First-principles data

1. monoclinic nickel diphosphide: HSEsol volume of the conventional unit cell 170.8 Å³, number of formula units Z 4, volume per atom 14.23 Å³
2. monoclinic InGaY4N6 [C2/m]: HSE06 unit cell volume 321.6 Å³, number of formula units Z 2
3. SrCa2S3 [P-3m1]: OFR2 cell volume V (Z = 1) 143.0 Å³
4. monoclinic RhAlBaO4 [P2/c]: r2SCAN cell volume V 186.6 Å³, number of atoms in the cell 14
5. In2PSb [R3m]: PBEsol unit cell volume (hexagonal axes) 355.2 Å³, number of atoms in the cell 12, volume per atom 29.60 Å³
6. monoclinic caesium uranyl chloride [C2/m]: r²SCAN+rVV10 unit cell volume 509.8 Å³, number of atoms in the cell 18, volume per atom 28.32 Å³
7. tetragonal Sr14NaB5N15 [P4/m]: r2SCAN unit cell volume 609.0 Å³, number of formula units Z 1
8. In6Se3S5 [Cm]: PET-MAD-S 1.6 (machine-learned potential) unit cell volume (28 atoms) 711.3 Å³
9. HfSi3 [Cmcm]: r2SCAN volume of the conventional unit cell 554.9 Å³, number of formula units Z 8
10. rhombohedral ordered Hg0.25Cd0.75S0.25Te0.75 [R3m]: PET-OMat-S (machine-learned potential) unit cell volume (hexagonal axes, 24 atoms) 811.3 Å³, volume per atom 33.80 Å³
11. RaPdI6 [R-3m]: LAK unit cell volume (hexagonal axes, 24 atoms) 1013 Å³, volume per atom 42.20 Å³
12. tetragonal Yb4Sb2O [I4/mmm]: HSE06 volume of the conventional unit cell 345.3 Å³, number of formula units Z 2, volume per atom 24.66 Å³